DFT results

Within DFT (PBEsol), CsMgAuSeS (space group C2/m) is found to have a volume of the unit cell (Z = 4) of 552.1 Å³.
NbO$_7$Y$_3$ (space group Cmcm) was studied in hybrid DFT (HSE06), where its volume of the unit cell equals 571.3 Å³, its number of atoms in the cell equals 44 and its volume per atom equals 12.98 Å³.
Al$_5$As$_2$P$_2$Sb (space group C2) was studied in MACE-MPA-0 (machine-learned potential), where its volume of the unit cell equals 464.6 Å³ and its number of formula units Z equals 2.
Within DFT (r2SCAN), Sr2AuO3 (space group Immm) is found to have a volume of the unit cell (12 atoms) of 192.0 Å³.
Na14Ba14CaN6 (space group Fm-3m) was studied in DFT (r2SCAN), where its volume of the unit cell equals 5804 Å³ and its number of formula units Z equals 4.
Within r²SCAN+rVV10, Cl$_6$DyLiNa$_2$ (space group R3) is found to have a volume of the unit cell (hexagonal axes, Z = 3) of 734.4 Å³.
CdHgSe$_4$Zn$_2$ (space group P-42m) was studied in SG4, where its volume of the unit cell equals 202.5 Å³ and its number of atoms in the cell equals 8.
LaMgNi$_4$ (space group F-43m) was studied in DFT (r2SCAN), where its volume of the unit cell equals 353.3 Å³ and its number of atoms in the cell equals 24.